Calculated properties

| compound | space group | functional | result |
|---|---|---|---|
| InNa$_{3}$Br$_{4}$ | #13 | r2SCAN+rVV10 | mean Bader atomic volume of sodium 9.9 Å^3; mean Bader atomic volume of indium 29.6 Å^3; mean Bader atomic volume of bromine 41.9 Å^3 |
| Au$_{2}$Pd$_{6}$Nb | #136 | r2SCAN meta-GGA | mean Bader atomic volume of niobium 12.4 Å^3; mean Bader atomic volume of palladium 15.6 Å^3; mean Bader atomic volume of gold 17.4 Å^3 |
| AgCoTeO6 | Cc | r2SCAN+U | mean Bader atomic volume of silver 15.1 Å^3; mean Bader atomic volume of cobalt 6.7 Å^3; mean Bader atomic volume of tellurium 8.8 Å^3; mean Bader atomic volume of oxygen 12.3 Å^3 |
| RhAg$_{2}$F$_{6}$ | #136 | r2SCAN meta-GGA | mean Bader atomic volume of silver 18.7 Å^3; mean Bader atomic volume of rhodium 11.3 Å^3; mean Bader atomic volume of fluorine 14.1 Å^3 |
| Zn$_{6}$Ti | #166 | r2SCAN meta-GGA | mean Bader atomic volume of titanium 11.1 Å^3; mean Bader atomic volume of zinc 15.8 Å^3 |
| SrCr$_{2}$Se$_{4}$O$_{12}$ | #10 | r2SCAN+U | mean Bader atomic volume of strontium 17.4 Å^3; mean Bader atomic volume of chromium 7.7 Å^3; mean Bader atomic volume of selenium 14.6 Å^3; mean Bader atomic volume of oxygen 14.5 Å^3 |
| AlZnY | #194 | r2SCAN meta-GGA | mean Bader atomic volume of yttrium 16.7 Å^3; mean Bader atomic volume of zinc 25.3 Å^3; mean Bader atomic volume of aluminum 20.0 Å^3 |
| CdNa$_{4}$Si$_{2}$Se$_{6}$ | #5 | r2SCAN meta-GGA | mean Bader atomic volume of sodium 9.9 Å^3; mean Bader atomic volume of cadmium 18.6 Å^3; mean Bader atomic volume of silicon 10.7 Å^3; mean Bader atomic volume of selenium 38.9 Å^3 |
| AuYS$_{2}$ | #194 | r2SCAN+rVV10 | mean Bader atomic volume of yttrium 14.5 Å^3; mean Bader atomic volume of gold 32.9 Å^3; mean Bader atomic volume of sulfur 28.9 Å^3 |
| CaAs$_{3}$F$_{15}$ | #19 | r2SCAN meta-GGA | mean Bader atomic volume of calcium 11.6 Å^3; mean Bader atomic volume of arsenic 9.0 Å^3; mean Bader atomic volume of fluorine 14.9 Å^3 |
| OsCl$_{3}$ | #166 | r2SCAN+rVV10 | mean Bader atomic volume of osmium 13.8 Å^3; mean Bader atomic volume of chlorine 26.3 Å^3 |
| Ta$_{5}$Ti | #65 | r2SCAN meta-GGA | mean Bader atomic volume of titanium 11.5 Å^3; mean Bader atomic volume of tantalum 19.2 Å^3 |